Crystal	Space group	Theory	Remark	Result
BaHgS2 (barium mercury sulfide)	Pmc21, #26	r²SCAN with spin–orbit coupling	-	undoped Seebeck coefficient at 900 K in the density-of-states scattering model -807 μV/K
BiSbTe3	P21/m, #11	r²SCAN with spin–orbit coupling	The undoped crystal's own electrons and holes change the coefficient by 10 μV/K or more up to 10¹⁸ per cm³ at 300 K, up to 10²⁰ at 600 K and up to 10²⁰ at 900 K, and the second set's often at heavier doping and lower temperature too. Those values, of which some even have their sign reversed, hang on the gap, and on giving electrons and holes the same relaxation time. r2SCAN usually makes a gap too narrow. HSE06 gives these bands a gap of 0.33 eV	undoped Seebeck coefficient at 300 K in the density-of-states scattering model -232 μV/K; undoped Seebeck coefficient at 600 K in the density-of-states scattering model -180 μV/K; undoped Seebeck coefficient at 900 K in the density-of-states scattering model -130 μV/K
TlHoSe2 (thallium holmium selenide)	R-3m, #166	r²SCAN with spin–orbit coupling	-	undoped Seebeck coefficient at 900 K in the density-of-states scattering model 737 μV/K
ordered Cd0.5Zn0.5Te	Cm, #8	HSE06 with spin–orbit coupling	-	undoped Seebeck coefficient at 900 K in the density-of-states scattering model -884 μV/K
Li3LaBi2 intermetallic	P-3m1, #164	HSE06 with spin–orbit coupling	-	undoped Seebeck coefficient at 300 K in the density-of-states scattering model 29 μV/K; undoped Seebeck coefficient at 600 K in the density-of-states scattering model 48 μV/K; undoped Seebeck coefficient at 900 K in the density-of-states scattering model 54 μV/K
Nb2FePdSn2	I-42d	r²SCAN with spin–orbit coupling	The undoped crystal's own electrons and holes change the coefficient by 10 μV/K or more up to 10¹⁹ per cm³ at 600 K and up to 10²⁰ at 900 K, and the second set's often at heavier doping and lower temperature too. Those values, of which some even have their sign reversed, hang on the gap, and on giving electrons and holes the same relaxation time. HSE06 gives these bands a gap of 0.81 eV	undoped Seebeck coefficient at 600 K in the density-of-states scattering model -380 μV/K; undoped Seebeck coefficient at 900 K in the density-of-states scattering model -252 μV/K
In2GeS4	C2/m, #12	HSE06 with spin–orbit coupling	-	undoped Seebeck coefficient at 600 K in the density-of-states scattering model -570 μV/K; undoped Seebeck coefficient at 900 K in the density-of-states scattering model -354 μV/K
HgGaSbTe	R3m, #160	HSE06 with spin–orbit coupling	-	undoped Seebeck coefficient at 300 K in the density-of-states scattering model -102 μV/K; undoped Seebeck coefficient at 600 K in the density-of-states scattering model -77 μV/K; undoped Seebeck coefficient at 900 K in the density-of-states scattering model -60 μV/K
Ba5P2O2	Ima2, #46	r²SCAN with spin–orbit coupling	-	undoped Seebeck coefficient at 900 K in the density-of-states scattering model -796 μV/K
Ba2Bi2O2S3	C2/m, #12	HSE06 with spin–orbit coupling	-	undoped Seebeck coefficient at 900 K in the density-of-states scattering model 170 μV/K
Li2PtH2	Immm	HSE06 with spin–orbit coupling	-	undoped Seebeck coefficient at 300 K in the density-of-states scattering model 11 μV/K; undoped Seebeck coefficient at 600 K in the density-of-states scattering model 18 μV/K; undoped Seebeck coefficient at 900 K in the density-of-states scattering model 22 μV/K
BaYAgTeSe2	Cmcm	r²SCAN with spin–orbit coupling	-	undoped Seebeck coefficient at 600 K in the density-of-states scattering model 261 μV/K; undoped Seebeck coefficient at 900 K in the density-of-states scattering model 83 μV/K
h-GaTe	-	HSE06 with spin–orbit coupling	-	undoped Seebeck coefficient at 600 K in the density-of-states scattering model 233 μV/K; undoped Seebeck coefficient at 900 K in the density-of-states scattering model 121 μV/K
YbCuSb (ytterbium copper antimonide)	P63/mmc, #194	r²SCAN with spin–orbit coupling	The undoped crystal's own electrons and holes change the coefficient by 10 μV/K or more up to 10²¹ per cm³ at 300 K, up to 10²¹ at 600 K and up to 10²¹ at 900 K, and the second set's often at heavier doping and lower temperature too. Those values, of which some even have their sign reversed, hang on the overlap, and on giving electrons and holes the same relaxation time. r2SCAN can close a real gap	undoped Seebeck coefficient at 300 K in the density-of-states scattering model -68 μV/K; undoped Seebeck coefficient at 600 K in the density-of-states scattering model -61 μV/K; undoped Seebeck coefficient at 900 K in the density-of-states scattering model -60 μV/K
MgHg2S3	Imm2	HSE06 with spin–orbit coupling	-	undoped Seebeck coefficient at 900 K in the density-of-states scattering model -844 μV/K
ZnGa2Te2S2	P1, #1	r²SCAN with spin–orbit coupling	-	undoped Seebeck coefficient at 900 K in the density-of-states scattering model -865 μV/K
half-Heusler ZrNiGe	F-43m, #216	HSE06 with spin–orbit coupling	-	undoped Seebeck coefficient at 600 K in the density-of-states scattering model -355 μV/K; undoped Seebeck coefficient at 900 K in the density-of-states scattering model -260 μV/K
Ba5ZrN4F2	Amm2, #38	r²SCAN with spin–orbit coupling	The undoped crystal's own electrons and holes change the coefficient by 10 μV/K or more up to 10¹⁸ per cm³ at 900 K, and the second set's often at heavier doping and lower temperature too. Those values hang on the gap, and on giving electrons and holes the same relaxation time. r2SCAN usually makes a gap too narrow. HSE06 gives these bands a gap of 1.81 eV	undoped Seebeck coefficient at 900 K in the density-of-states scattering model -675 μV/K
Sr2CaAsN	Imma, #74	r²SCAN with spin–orbit coupling	The undoped crystal's own electrons and holes change the coefficient by 10 μV/K or more up to 10¹⁸ per cm³ at 900 K, and the second set's often at heavier doping and lower temperature too. Those values hang on the gap, and on giving electrons and holes the same relaxation time. r2SCAN usually makes a gap too narrow. HSE06 gives these bands a gap of 1.09 eV	undoped Seebeck coefficient at 600 K in the density-of-states scattering model -467 μV/K; undoped Seebeck coefficient at 900 K in the density-of-states scattering model -353 μV/K
ordered Cd0.5Zn0.5Se	Cm, #8	HSE06 with spin–orbit coupling	-	undoped Seebeck coefficient at 900 K in the density-of-states scattering model -982 μV/K
Bi2OSe2	P4/nmm, #129	r²SCAN with spin–orbit coupling	The undoped crystal's own electrons and holes change the coefficient by 10 μV/K or more up to 10¹⁹ per cm³ at 600 K and up to 10²⁰ at 900 K, and the second set's often at heavier doping and lower temperature too. Those values, of which some even have their sign reversed, hang on the gap, and on giving electrons and holes the same relaxation time. r2SCAN usually makes a gap too narrow. HSE06 gives these bands a gap of 0.48 eV	undoped Seebeck coefficient at 300 K in the density-of-states scattering model -303 μV/K; undoped Seebeck coefficient at 600 K in the density-of-states scattering model -179 μV/K; undoped Seebeck coefficient at 900 K in the density-of-states scattering model -143 μV/K
Nb2Be17 intermetallic	R-3m, #166	r²SCAN with spin–orbit coupling	The undoped crystal's own electrons and holes change the coefficient by 10 μV/K or more up to 10²¹ per cm³ at 300 K, up to 10²¹ at 600 K and up to 10²¹ at 900 K, and the second set's often at heavier doping and lower temperature too. Those values hang on the overlap, and on giving electrons and holes the same relaxation time	undoped Seebeck coefficient at 300 K in the density-of-states scattering model -2 μV/K; undoped Seebeck coefficient at 600 K in the density-of-states scattering model -5 μV/K; undoped Seebeck coefficient at 900 K in the density-of-states scattering model -5 μV/K
BaYCuSe3 (barium yttrium copper selenide)	Cmcm, #63	HSE06 with spin–orbit coupling	-	undoped Seebeck coefficient at 900 K in the density-of-states scattering model -559 μV/K
BiAsSe3	R3m, #160	HSE06 with spin–orbit coupling	-	undoped Seebeck coefficient at 300 K in the density-of-states scattering model -646 μV/K; undoped Seebeck coefficient at 600 K in the density-of-states scattering model -387 μV/K; undoped Seebeck coefficient at 900 K in the density-of-states scattering model -263 μV/K
Ba3Mg2Cu2P4 (barium magnesium copper phosphide)	P-3m1, #164	HSE06 with spin–orbit coupling	-	undoped Seebeck coefficient at 600 K in the density-of-states scattering model 520 μV/K; undoped Seebeck coefficient at 900 K in the density-of-states scattering model 368 μV/K
Sn3As2Te2S4	R-3m	r²SCAN with spin–orbit coupling	The undoped crystal's own electrons and holes change the coefficient by 10 μV/K or more up to 10¹⁸ per cm³ at 300 K, up to 10¹⁹ at 600 K and up to 10²⁰ at 900 K, and the second set's often at heavier doping and lower temperature too. Those values hang on the gap, and on giving electrons and holes the same relaxation time. r2SCAN usually makes a gap too narrow. HSE06 gives these bands a gap of 0.18 eV	undoped Seebeck coefficient at 300 K in the density-of-states scattering model -129 μV/K; undoped Seebeck coefficient at 600 K in the density-of-states scattering model -58 μV/K; undoped Seebeck coefficient at 900 K in the density-of-states scattering model -41 μV/K
YBiO4 (yttrium bismuth oxide)	C2/c, #15	r²SCAN with spin–orbit coupling	The undoped crystal's own electrons and holes change the coefficient by 10 μV/K or more up to 10¹⁸ per cm³ at 900 K, and the second set's often at heavier doping and lower temperature too. Those values hang on the gap, and on giving electrons and holes the same relaxation time. r2SCAN usually makes a gap too narrow. HSE06 gives these bands a gap of 2.27 eV	undoped Seebeck coefficient at 900 K in the density-of-states scattering model -686 μV/K
ordered In1.5Ga0.5F3	Fmmm, #69	r²SCAN with spin–orbit coupling	The undoped crystal's own electrons and holes change the coefficient by 10 μV/K or more up to 10¹⁸ per cm³ at 900 K, and the second set's often at heavier doping and lower temperature too. Those values hang on the gap, and on giving electrons and holes the same relaxation time. r2SCAN usually makes a gap too narrow. HSE06 gives these bands a gap of 1.83 eV	undoped Seebeck coefficient at 900 K in the density-of-states scattering model -422 μV/K
BiCuSCl2	Cmcm, #63	r²SCAN with spin–orbit coupling	The undoped crystal's own electrons and holes change the coefficient by 10 μV/K or more up to 10¹⁹ per cm³ at 600 K and up to 10²⁰ at 900 K, and the second set's often at heavier doping and lower temperature too. Those values, of which some even have their sign reversed, hang on the gap, and on giving electrons and holes the same relaxation time. r2SCAN usually makes a gap too narrow. HSE06 gives these bands a gap of 1.26 eV	undoped Seebeck coefficient at 300 K in the density-of-states scattering model -684 μV/K; undoped Seebeck coefficient at 600 K in the density-of-states scattering model -379 μV/K; undoped Seebeck coefficient at 900 K in the density-of-states scattering model -266 μV/K
Sr4N2S	Cmcm, #63	HSE06 with spin–orbit coupling	-	undoped Seebeck coefficient at 900 K in the density-of-states scattering model -734 μV/K
BaCu3InS4 (barium copper indium sulfide)	Ama2, #40	r²SCAN with spin–orbit coupling	The undoped crystal's own electrons and holes change the coefficient by 10 μV/K or more up to 10¹⁸ per cm³ at 900 K, and the second set's often at heavier doping and lower temperature too. Those values hang on the gap, and on giving electrons and holes the same relaxation time. r2SCAN usually makes a gap too narrow. HSE06 gives these bands a gap of 2.03 eV	undoped Seebeck coefficient at 600 K in the density-of-states scattering model -948 μV/K; undoped Seebeck coefficient at 900 K in the density-of-states scattering model -627 μV/K
Al2Te5	C2/m	HSE06 with spin–orbit coupling	-	undoped Seebeck coefficient at 900 K in the density-of-states scattering model -514 μV/K